[DD-r²SCANH with spin-orbit coupling] Zr2O(AsO4)2 (Cmce): DD-r²SCANH Eg(min. direct) − Eg(fundamental) = 0.00 eV
[DD-r²SCANH with spin-orbit coupling] GaGeSe3 (P-31m): DD-r²SCANH Eg(min. direct) − Eg(fundamental) = 0.22 eV
[DD-r²SCANH with spin-orbit coupling] ordered Mg0.75Cd0.25Se (P-43m): DD-r²SCANH Eg(min. direct) − Eg(fundamental) = 0.00 eV